DFT results

At the DFT (r2SCAN) level, YTiTaO6 (space group P21/c) (remark: without LO-TO splitting) shows an ω_max(Γ) of 861 cm^-1.

At the SevenNet-l3i5+D3(BJ) (machine-learned potential) level, Sr3Bi2S4Te2 (space group R-3m, #166) (remark: without LO-TO splitting) shows an ω_max(Γ) of 253 cm^-1.

At the DFT (r2SCAN) level, MgGa2 (space group P63/mmc, #194) (remark: has imaginary modes; without LO-TO splitting) shows an ω_max(Γ) of 225 cm^-1.

At the MACE-MPA-0 (machine-learned potential) level, Ta2CrGe3C6 (space group P3m1, #156) (remark: without LO-TO splitting) shows an ω_max(Γ) of 638 cm^-1.